First-principles data

At the r2SCAN+rVV10 level, Co(0001) in contact with HfSiO$_{4}$(101) (remark: this method failed a lab check: a work of adhesion's change between two substrates) shows a work of separation of 1.39 J m⁻², a metal–substrate work of adhesion W$_{a}$ (not exceeding 2σ_metal) of 1.39 J m⁻² and an angle of contact of 117 deg.
According to r2SCAN+rVV10, the GaAs(110)/SrSnO$_{3}$(001) interface has a work of separation of 1.40 J m⁻², a shortest interfacial contact distance of 1.95 Å and a potential step due to the interface dipole of 1.28 eV.